Simulation summary

- Ir(100) on a TiO₂(112) [I4₁/amd] substrate: r²SCAN+rVV10 with HSE06 band edges (remark: this method failed a lab check: a barrier's change between two metals on one substrate) electron barrier 0.402 eV, hole barrier 3.19 eV